Computed values

wadsleyite (Mg2SiO4) (space group Imma), holes by r²SCAN+SOC → thermoelectric power (TEP) at 300 K with doping of 1e+18 per cubic centimetre 710 uV/K, thermoelectric power (TEP) at 300 K with doping of 1e+19 per cubic centimetre 511 uV/K, thermoelectric power (TEP) at 300 K with doping of 1e+20 per cubic centimetre 311 uV/K, thermoelectric power (TEP) at 300 K with doping of 1e+21 per cubic centimetre 95 uV/K